Calculated properties

Task: estimate the r²SCAN result for cubic Cr<sub>4</sub>MnCdS<sub>8</sub> (space group F-43m, cubic).
Answer: unit cell volume (Z = 4) 1057 Å³ and volume per atom 18.88 Å³